{"compound": "Ti2Ta2NbC5", "space_group": "R3m", "method": "r²SCAN", "magnetic moment per formula unit [μB]": 0.00}
{"compound": "VMoSe4", "space_group": "P-6m2", "method": "PBEsol+SOC", "total spin moment per formula unit [μB]": 0.87}